r2SCAN gives tetragonal Mn8Si (space group No. 139) a unit cell volume (Z = 2) of 190.3 Å³ and a volume per atom of 10.57 Å³. r²SCAN+rVV10 predicts that tetragonal B2CS (space group No. 115) has a cell volume V (Z = 1) of 35.08 Å³. MACE-MPA-0 (machine-learned potential) gives triclinic elemental gallium (Ga) (space group No. 2) a cell volume (3 atoms) of 57.20 Å³. SevenNet-l3i5 (machine-learned potential) predicts that tetragonal Y2CoPtGa4Al8 (space group No. 139) has a unit cell volume of 580.4 Å³, a number of atoms in the cell of 32 and a volume per atom of 18.14 Å³. r²SCAN+D4 gives trigonal tellurium a unit cell volume of 103.8 Å³, a number of atoms in the cell of 3 and a volume per atom of 34.60 Å³. r2SCAN predicts that Heusler Ru2NbGa (space group Fm-3m) has a volume of the unit cell (Z = 4) of 233.4 Å³. r2SCAN gives Ru2CuAl3 (space group Pmma) a unit-cell volume of 158.2 Å³ and a number of formula units Z of 2. r²SCAN+D3(BJ) predicts that monoclinic Mo3SSe5 (space group No. 8) has a unit cell volume of 360.7 Å³ and a number of atoms in the cell of 18. PBEsol predicts that tetragonal Al2GaN3 (space group No. 139) has a unit cell volume of 104.3 Å³ and a number of formula units Z of 2. r2SCAN gives shandite-type Ni3In2S2 a conventional cell volume (hexagonal axes, 21 atoms) of 337.5 Å³. PBEsol predicts that cubic CdPb3S4 (space group No. 221) has a conventional cell volume of 194.1 Å³ and a number of atoms in the cell of 8. r2SCAN gives rhombohedral TiCoGa (space group No. 160) a cell volume V (hexagonal axes, Z = 6) of 253.3 Å³ and a volume per atom of 14.07 Å³. r2SCAN gives trigonal CsYW2O8 (space group No. 164) a unit-cell volume (12 atoms) of 258.1 Å³ and a volume per atom of 21.51 Å³. r2SCAN gives cubic elpasolite Rb2NaHoF6 a volume of the unit cell of 682.4 Å³ and a number of atoms in the cell of 40. B3LYP gives tetragonal Ba7ScW8O32 (space group No. 82) a unit cell volume of 1622 Å³, a number of atoms in the cell of 96 and a volume per atom of 16.90 Å³. PET-OMat-S (machine-learned potential) predicts that MnFe2 (space group P-3m1) has a conventional cell volume (Z = 1) of 32.96 Å³ and a volume per atom of 10.99 Å³.